Computed values

melilite-type Y<sub>2</sub>Be<sub>2</sub>SiO<sub>7</sub> by DFT (r2SCAN) → volume of the conventional unit cell (Z = 2) 252.2 Å³
monoclinic Li<sub>4</sub>ScUO<sub>6</sub> in C2, no. 5 by r2SCAN+U → volume of the conventional unit cell 255.8 Å³, number of formula units Z 2
trigonal Ga<sub>3</sub>As<sub>2</sub>Sb in P-3m1, no. 164 by PET-OMat-S (machine-learned potential) → volume of the conventional unit cell (6 atoms) 127.5 Å³
tetragonal SrZnW<sub>2</sub>O<sub>8</sub> in I-4, no. 82 by DFT (r2SCAN) → volume of the conventional unit cell (24 atoms) 305.5 Å³
Ga2NAs in R3m by MACE-MPA-0 (machine-learned potential) → volume of the conventional unit cell (hexagonal axes) 208.1 Å³, number of atoms in the cell 12, volume per atom 17.34 Å³
rhombohedral Mg<sub>2</sub>ScNbO<sub>6</sub> in R3, no. 146 by SevenNet-0 (machine-learned potential) → volume of the conventional unit cell (hexagonal axes) 341.5 Å³, number of formula units Z 3
K2ReI6 in Fm-3m by DFT (PBE) → volume of the conventional unit cell (Z = 4) 1514 Å³
Bi2S2ICl in Pmn21 by r2SCAN+D3(BJ) → volume of the conventional unit cell 340.0 Å³, number of atoms in the cell 12
tetragonal La<sub>2</sub>Ni<sub>4</sub>Al<sub>3</sub>Si in P-4m2, no. 115 by PET-OMat-S (machine-learned potential) → volume of the conventional unit cell 173.0 Å³, number of formula units Z 1
rhombohedral Pb<sub>2</sub>CrOsO<sub>6</sub> in R-3, no. 148 by r2SCAN+rVV10 → volume of the conventional unit cell (hexagonal axes, Z = 3) 360.6 Å³
monoclinic Ti<sub>2</sub>GeSi<sub>3</sub> in C2, no. 5 by PET-OMat-S (machine-learned potential) → volume of the conventional unit cell 175.8 Å³, number of formula units Z 2, volume per atom 14.65 Å³
gamma-copper molybdate by hybrid DFT (HSE06) → volume of the conventional unit cell 472.0 Å³, number of formula units Z 6, volume per atom 13.11 Å³
tetragonal AuCrF<sub>3</sub> in P4mm, no. 99 by r2SCAN+U → volume of the conventional unit cell (Z = 16) 1177 Å³
orthorhombic CaCe<sub>2</sub>ThN<sub>4</sub> in Cmmm, no. 65 by DFT (r2SCAN) → volume of the conventional unit cell 268.2 Å³, number of formula units Z 2
cubic ZrTi<sub>2</sub>Mo in Fm-3m, no. 225 by DFT (r2SCAN) → volume of the conventional unit cell 286.2 Å³, number of formula units Z 4, volume per atom 17.89 Å³
trigonal magnesium silicon nitride (MgSiN<sub>2</sub>) in P3m1, no. 156 by DFT (PBEsol) → volume of the conventional unit cell (4 atoms) 43.47 Å³, volume per atom 10.87 Å³
orthorhombic Pt<sub>4</sub>AgTiCu<sub>4</sub> in Pmmm, no. 47 by hybrid DFT (HSE06) → volume of the conventional unit cell 141.4 Å³, number of atoms in the cell 10
MgSnSe2 in P-3m1 by vdW-DF-cx → volume of the conventional unit cell (4 atoms) 98.78 Å³
trigonal ScInGa<sub>2</sub>O<sub>6</sub> in P-3m1, no. 164 by vdW-DF → volume of the conventional unit cell 121.8 Å³, number of atoms in the cell 10
tetragonal Hg<sub>2</sub>GePo<sub>4</sub> in I-4, no. 82 by r2SCAN+rVV10 → volume of the conventional unit cell 492.2 Å³, number of atoms in the cell 14
Pb3Sn3Te5Se in C2/m by DFT (PBEsol) → volume of the conventional unit cell (48 atoms) 1508 Å³, volume per atom 31.41 Å³
TiAl2Si in I4/mmm by DFT (PBEsol) → volume of the conventional unit cell 235.4 Å³, number of atoms in the cell 16
monoclinic KAgHfSeS<sub>2</sub> in P2<sub>1</sub>/m, no. 11 by DFT (r2SCAN) → volume of the conventional unit cell (Z = 2) 289.1 Å³
monoclinic Cs<sub>2</sub>N<sub>2</sub>F in C2/m, no. 12 by DFT (r2SCAN) → volume of the conventional unit cell (Z = 2) 258.4 Å³